Within r2SCAN, quasi-harmonic to first order, Ti3MoGa2 in P-3m1 is found to have a mean linear thermal expansion coefficient at room temperature from r2SCAN of 8.3 10⁻⁶/K, a r²SCAN mean coefficient of linear thermal expansion (CLTE) between 300 and 1000 K of 8.9 10⁻⁶/K, a r2SCAN Grüneisen parameter γ at room temperature of 1.52 and a thermal pressure coefficient αK_T at room temperature calculated with r²SCAN of 3.74 MPa/K.